First-principles data

potassium indium antimonide (KInSb) (space group C2/m, No. 12) by PET-OMAD-S (machine-learned potential) => unit-cell volume 424.3 Å³, number of formula units Z 4, volume per atom 35.36 Å³
Cd-Zn compound CdZn (space group P-6m2, No. 187) by PW91 => volume of the unit cell 38.21 Å³, number of formula units Z 1, volume per atom 19.11 Å³
cesium potassium gallium oxide (CsK4GaO4) (space group Pbca, No. 61) by DFT-r2SCAN => cell volume V 1594 Å³, number of formula units Z 8
zirconium selenide (Zr3Se4) (space group Cmmm, No. 65) by r2SCAN+rVV10 => unit cell volume 309.8 Å³, number of formula units Z 2, volume per atom 22.13 Å³
GeSSe (space group Cc) by DFT-PBEsol => volume of the unit cell 301.6 Å³, number of formula units Z 4, volume per atom 25.13 Å³
terbium nitride (space group Fm-3m, No. 225) by revPBE => conventional cell volume 123.0 Å³, number of formula units Z 4
mercury scandium hafnium nitride (Hg3ScHf5N5) (space group P3m1, No. 156) by DFT-r2SCAN => cell volume 207.3 Å³, number of atoms in the cell 14, volume per atom 14.81 Å³
Er-Be-Al compound ErBeAl (space group P6_3mc, No. 186) by DFT-r2SCAN => cell volume 110.2 Å³, number of atoms in the cell 6, volume per atom 18.36 Å³
InBAsP (space group R3m, No. 160) by DFT-PBE => cell volume V (hexagonal axes) 235.4 Å³, number of formula units Z 3
NbAs (space group I41md) by DFT-PBEsol => unit cell volume (Z = 4) 137.3 Å³
Ga3PAsSb (space group P3m1, No. 156) by DFT-PBEsol => cell volume 142.1 Å³, number of formula units Z 1, volume per atom 23.68 Å³
molybdenum aluminum silicide (MoAlSi) (space group P3_212, No. 153) by N12 => cell volume V 126.6 Å³, number of atoms in the cell 9
CdO (space group F-43m) by PET-OMat-S (machine-learned potential) => volume of the conventional unit cell 136.7 Å³, number of atoms in the cell 8
Th-Fe compound ThFe2 (space group P6_3/mmc, No. 194) by DFT-r2SCAN => cell volume (Z = 4) 212.2 Å³
EuY3(PO4)4 (space group Cm, No. 8) by DFT-r2SCAN => unit cell volume 582.2 Å³, number of atoms in the cell 48
ZrNbN2 (space group P4/mmm) by rev-vdW-DF2 => volume of the unit cell 45.40 Å³, number of formula units Z 1, volume per atom 11.35 Å³